r2SCAN+U+rVV10 predicts that Cl7Mo2N (space group P-1, triclinic) has an elastic stiffness constant C44 of 5.3 GPa, an elastic stiffness constant C55 of 5.7 GPa, an elastic stiffness constant C66 of 8.2 GPa, an elastic stiffness constant C14 of 0.9 GPa, an elastic stiffness constant C15 of 0.4 GPa and an elastic stiffness constant C16 of 3.1 GPa.

r2SCAN+rVV10 predicts that ScTe3Y2 (space group Immm, orthorhombic) has an elastic stiffness constant C11 of 105 GPa, an elastic stiffness constant C12 of 18.6 GPa, an elastic stiffness constant C13 of 79.2 GPa, an elastic stiffness constant C22 of 172 GPa, an elastic stiffness constant C23 of 18.2 GPa and an elastic stiffness constant C33 of 107 GPa.

r2SCAN gives B2Mo2Sc (space group P4/mbm, tetragonal) an elastic stiffness constant C11 of 483 GPa, an elastic stiffness constant C12 of 94.6 GPa, an elastic stiffness constant C13 of 112 GPa, an elastic stiffness constant C33 of 463 GPa, an elastic stiffness constant C44 of 175 GPa and an elastic stiffness constant C66 of 150 GPa.

r2SCAN+rVV10 gives BaNaP (space group P-62m, hexagonal) an elastic stiffness constant C11 of 62.8 GPa, an elastic stiffness constant C12 of 20.9 GPa, an elastic stiffness constant C13 of 22.8 GPa, an elastic stiffness constant C33 of 78.7 GPa and an elastic stiffness constant C44 of 29.3 GPa.